DFT results

r2SCAN meta-GGA run on NH6AsO4 (I-42d) finished: largest electrons' part of the Pockels coefficient = 0.54 pm/V
r2SCAN meta-GGA run on RbLi(BH4)2 (Cmc21) finished: largest electrons' part of the Pockels coefficient = 0.14 pm/V
r2SCAN meta-GGA run on Ba3GeO5 (R3m) finished: largest electrons' part of the Pockels coefficient = 0.80 pm/V